{"formula": "MgNiO2", "sg": "No. 47", "xc": "HSE06", "distance from Mg to its farthest first-shell neighbor [Å]": 2.092}